Computed values

compound  symmetry  theory  cell volume (Z = 2) [Å³]  volume per atom [Å³]
K2HgGeTe4  I-42m  r2SCAN+rVV10  523.4  32.71